Computed values

r2SCAN+U gives Ag2CuFeO4 (P2/m) a formation energy of -0.8 eV/atom.